DFT results

ZrVS4 [Pc], (010) slab, 6.0 Å thin film
functional: BLYP
total magnetic moment per atom: 0.17 Bohr magnetons per atom